DFT results

## Fe2AlGe (Fm-3m)
r²SCAN results
r2SCAN saturation magnetization μ_0M_s: 0.00 T

## Fe2NiGa (P4/nmm, No. 129)
r²SCAN results
r2SCAN saturation magnetization μ_0M_s: 1.32 T